O-terminated diamond(001) covered by TiAl2 / r2SCAN with HSE06 band edges (remark: this method failed its lab check) / electron barrier 3.14 eV / hole barrier 2.15 eV
LiRuF6 in R-3 / HSE06 / calculated least direct gap 3.71 eV
Li4Ni3SnP4O16 in No. 6 / r2SCAN+U+rVV10 (remark: the magnetic order is undecided) / net moment 0.1 μB per atom
SnBiGeO5 in No. 123 / r2SCAN+rVV10 / net moment 0.0 μB per atom
Be2GeSiN4 in No. 31 / evGW0 / calculated band gap 6.7 eV
monoclinic zirconium(IV) oxide, Y-vacancy pair (Y(Zr)–V(O)) / r2SCAN / lowest energy found relative to the nearest pair (charge +1, 4.91 Å apart) 0.38 eV / lowest energy found relative to the nearest pair (charge +1, 5.02 Å apart) 0.38 eV
K3IO5 in No. 129 / r2SCAN / mean Bader charge (K) 0.87 e / mean Bader charge (I) 3.42 e / mean Bader charge (O) -1.21 e
Nb9Te8 (niobium telluride) in No. 1 / r2SCAN / bulk modulus 50 GPa
Ti5Ru6Sb (titanium ruthenium antimonide) in No. 71, Mössbauer signal from 121Sb nuclei / r2SCAN / isomer shift against InSb (Sb) 3.79 mm/s / quadrupole coupling (Sb) -0.90 mm/s / field gradient Vzz (Sb) 2.06 ×10²¹ V/m² / field gradient's asymmetry (Sb) 0.77
La6CoSn2 in Fm-3m / r2SCAN / interband ε2 (3 eV) 17 / interband ε2 (5 eV) 7.5
GdCu2InO4 (gadolinium copper indium oxide) in No. 164 / r2SCAN shifted to the HSE06 gap / calculated onset above band gap 0.73 eV / onset of direct absorption at 10 per μm 4.22 eV / direct absorption at 589 nm 0.0080 per μm / efficiency of an ideal solar cell 0.5 μm thick by direct absorption 9.8 %
ZnNiO2 (zinc nickel oxide) in No. 166 / r2SCAN+U / mean phonon frequency (Zn) 179 cm-1 / mean phonon frequency (Ni) 226 cm-1 / mean phonon frequency (O) 389 cm-1
intermetallic Sc3IrRuTl in No. 139 / HISS / volume 18 Å³ per atom
Zr5Sn3P (zirconium tin phosphide) in No. 193, (10-10) surface plane, Sn-terminated, with Zr beneath / r2SCAN / surface energy 1.6 J/m²
niobium oxydiiodide in No. 5, mobile holes (h⁺) / HSE06 + spin-orbit coupling / highest power factor over relaxation time (300 K) 11 ×10¹⁰ W/(m K² s) / highest power factor over relaxation time (600 K) 22 ×10¹⁰ W/(m K² s) / highest power factor over relaxation time (900 K) 27 ×10¹⁰ W/(m K² s)
intermetallic BaNi6Ga4 in No. 187 / r2SCAN / mean Bader basin volume (Ba) 22.0 Å³ / mean Bader basin volume (Ni) 13.6 Å³ / mean Bader basin volume (Ga) 14.0 Å³